First-principles data

[r2SCAN meta-GGA] (011)-oriented Fe5Co6Si surface (Immm, No. 71): WF = 4.35 eV